First-principles data

r2SCAN+rVV10 predicts that CsLuP2Se7 (No. 5) has a unit cell volume of 657.8 Å³ and a number of formula units Z of 2.

r2SCAN meta-GGA predicts that CsTl2NbTe4 (No. 121) has a unit cell volume of 651.9 Å³ and a number of formula units Z of 2.